Calculated properties

- Pb2Pd in Pa-3: GGA-PBE cell volume (Z = 4) 321.2 Å³
- GaH2Rb in Cmcm: r²SCAN cell volume 320.0 Å³, number of formula units Z 4
- CoCsF3 in P63/mmc: r²SCAN cell volume 179.6 Å³, number of atoms in the cell 10, volume per atom 17.96 Å³
- AuLaSb2 in P4/nmm: r²SCAN cell volume 212.1 Å³, number of formula units Z 2
- 1T-HfS2: PBE+D3(BJ) cell volume (3 atoms) 64.54 Å³
- CNb2 in P-3m1: GGA-PBEsol cell volume (Z = 1) 41.37 Å³, volume per atom 13.79 Å³
- GeSi7 in R-3m: r²SCAN cell volume (hexagonal axes) 980.6 Å³, number of formula units Z 6
- Fe5PtTi6 in Cmmm: r²SCAN cell volume 332.2 Å³, number of atoms in the cell 24
- AuPd5 in P4/mmm: EAM (force field) cell volume (6 atoms) 90.58 Å³, volume per atom 15.10 Å³
- Heusler YCu2In in Fm-3m: GGA-PBEsol cell volume 279.7 Å³, number of atoms in the cell 16
- CsHf2LuO6 in Cmcm: r2SCAN+rVV10 cell volume (40 atoms) 692.0 Å³
- AuBa2Si2 in C2/m: r²SCAN cell volume (Z = 4) 577.6 Å³, volume per atom 28.88 Å³
- chalcopyrite CuInSe2: MACE-MPA-0 (machine-learned potential) cell volume (16 atoms) 406.9 Å³
- S5TaV in I4mm: GGA-PBEsol cell volume (14 atoms) 432.7 Å³
- CrS6Ta2 in P-31m: r2SCAN+D3(BJ) cell volume (Z = 1) 173.7 Å³
- Al2Ge2SrZn2 in P-3m1: r²SCAN cell volume (7 atoms) 154.7 Å³
- Se5V in P-1: r2SCAN+rVV10 cell volume 658.3 Å³, number of atoms in the cell 24, volume per atom 27.43 Å³
- VTaC2 in I41/amd: GGA-PBEsol cell volume 159.9 Å³, number of atoms in the cell 16
- RhRu4 in P-3m1: GGA-PBEsol cell volume (10 atoms) 133.6 Å³
- α-Fe: GGA-PBE cell volume (2 atoms) 23.14 Å³, volume per atom 11.57 Å³
- Cu3SbSe4 in I-42m: DFT-LDA cell volume (Z = 2) 345.4 Å³
- AlBNP in P-6m2: PBE+D3(BJ) cell volume (Z = 1) 56.01 Å³
- RhTeY in F-43m: rSCAN cell volume 274.8 Å³, number of formula units Z 4
- GePt in P213: r²SCAN cell volume 131.9 Å³, number of formula units Z 4
- GaH2K in Cmcm: PET-OMat-S (machine-learned potential) cell volume 299.2 Å³, number of formula units Z 4, volume per atom 18.70 Å³
- SiSn in Fm-3m: GGA-PBE cell volume 183.5 Å³, number of formula units Z 4
- BaGe4Pd4 in P4/mbm: r²SCAN cell volume 360.5 Å³, number of formula units Z 2
- ordered HfSe1.5S1.5 in Pm: r2SCAN+D4 cell volume (8 atoms) 181.6 Å³
- ordered In0.5Al0.5S in P-1: r²SCAN cell volume (8 atoms) 198.1 Å³
- CaO6Rh2Sr in C2/m: SevenNet-0 (machine-learned potential) cell volume 480.0 Å³, number of formula units Z 4
- Ca4GeS2Te3 in P1: TPSS cell volume (Z = 1) 283.6 Å³
- Ag3Ba2SrAsSb2 in Amm2: r²SCAN cell volume (18 atoms) 515.3 Å³